Computed values

r2SCAN gives AlBeCo (I4mm, #107) (remark: the magnetic order is undecided) a magnetic moment of 0.34 μB per formula unit.

r2SCAN+rVV10 gives As2Te3 (P-3c1, #165) a magnetic moment of 0.00 μB per formula unit.

vdW-DF-C09 gives RuLuCa2O6 (C2/m, #12) (remark: other calculations of this phase find no net moment) a magnetic moment of 2.74 μB per formula unit.

r2SCAN predicts that Li3P (Fm-3m, #225) has a magnetic moment of 0.00 μB per formula unit.

r2SCAN predicts that Ni2Y3La (C2/m, #12) has a magnetic moment of 0.33 μB per formula unit.

r2SCAN predicts that LuMn2 (Cmcm) has a magnetic moment of 0.04 μB per formula unit.

HSE06+D3 predicts that BaSiOTe2 (P212121, #19) has a magnetic moment of 0.00 μB per formula unit.

r2SCAN gives Hf4Ru3Co (Pmmm) a magnetic moment of 1.21 μB per formula unit.

r2SCAN predicts that Re2Si (C2/m, #12) has a magnetic moment of 0.00 μB per formula unit.

PBEsol+SOC predicts that Fe2TlNaS4 (C2, #5) has a magnetic moment of 0.00 μB per formula unit.

r2SCAN predicts that Zn2CrSr2As2O2 (I4/mmm, #139) has a magnetic moment of 0.00 μB per formula unit.

r2SCAN+U gives IrFeO4 (Cmmm, #65) a magnetic moment of 0.00 μB per formula unit.

r2SCAN gives PbFCl-type GdOCl a magnetic moment of 0.00 μB per formula unit.

HSE06+D3 predicts that ScBiTe3 (R3m, #160) has a magnetic moment of 0.00 μB per formula unit.

r2SCAN predicts that Ti2CSb (P63/mmc, #194) has a magnetic moment of 0.00 μB per formula unit.

r2SCAN predicts that Rh3Nb13 (Amm2, #38) has a magnetic moment of 0.00 μB per formula unit.

r2SCAN predicts that Be8LaSr2NaN8 (P422, #89) has a magnetic moment of 0.00 μB per formula unit.

PBEsol predicts that Ni5Pt2Fe2 (C2/m, #12) has a magnetic moment of 9.41 μB per formula unit.

HSE06 gives HfMgLa2O6 (P21/c, #14) a magnetic moment of 0.00 μB per formula unit.

r2SCAN gives MgMn3Fe3P4 (P-6m2) a magnetic moment of 11.01 μB per formula unit.

PBEsol predicts that MgCoAl4O8 (F-43m) (remark: another spin order may be lower) has a magnetic moment of 3.00 μB per formula unit.

r2SCAN+rVV10 gives K3BiAs6Se12 (P-3) a magnetic moment of 0.00 μB per formula unit.

r2SCAN gives Rh4RuV4 (I4/mmm, #139) a magnetic moment of 0.00 μB per formula unit.

r2SCAN gives La3O6B (R-3, #148) a magnetic moment of 0.00 μB per formula unit.

r2SCAN gives Tc2PaSb (Fm-3m, #225) a magnetic moment of 0.00 μB per formula unit.

r2SCAN predicts that Y2OS2 (C2/m) has a magnetic moment of 0.00 μB per formula unit.

PBEsol predicts that GaLaSiO (P4/nmm, #129) has a magnetic moment of 0.00 μB per formula unit.

HSE06 gives MgO (F-43m, #216) a magnetic moment of 0.00 μB per formula unit.

r2SCAN gives spinel Rh2MgO4 a magnetic moment of 0.00 μB per formula unit.

r2SCAN predicts that SnRuCoZr (F-43m, #216) has a magnetic moment of 0.00 μB per formula unit.

r2SCAN gives Na2GeSi (C2/c, #15) a magnetic moment of 0.00 μB per formula unit.

r2SCAN+U predicts that CoBa2O4 (P21/c, #14) has a magnetic moment of 0.00 μB per formula unit.